DFT results

ScZn$_{2}$Ge$_{2}$ (space group Cmcm) / DFT-r2SCAN / calculated bandgap energy: 0.00 eV
triclinic Br3CdCl3RbSb (space group #1) / DFT-HSE06 / calculated bandgap energy: 3.97 eV
Sr$_{3}$NiAg (space group C2/m) / DFT-HSE06 / calculated bandgap energy: 0.00 eV
Na$_{2}$BeGeSe$_{2}$S$_{2}$ (space group C2) / r²SCANh / calculated bandgap energy: 3.45 eV
K2BaYSe3Br (space group P21/m) / DFT-HSE06 / calculated bandgap energy: 2.83 eV
Cd2HgO3 (space group Imm2), (010) surface, 21.7 Å film / DFT-HSE06 / calculated bandgap energy: 0.66 eV
LiCrN$_{2}$ (space group Pna2$_{1}$) / DFT-HSE06 / calculated bandgap energy: 0.32 eV
Cs$_{3}$LiSc$_{2}$Cl$_{9}$ (space group P$\bar{3}$m1) / DFT-HSE06 / calculated bandgap energy: 0.00 eV
Th(SO$_{4}$)(TeO$_{3}$) (space group P2$_{1}$/c) / DFT-r2SCAN / calculated bandgap energy: 4.79 eV
K$_{2}$Zn$_{2}$ThSe$_{3}$S$_{2}$ (space group Cmcm) / DFT-r2SCAN / calculated bandgap energy: 1.77 eV
barium hydride iodide (space group P4/nmm) / DFT-HSE06 / calculated bandgap energy: 3.58 eV
tetragonal Sn3SSeTe (space group I4mm, #107) / DFT-r2SCAN / calculated bandgap energy: 0.30 eV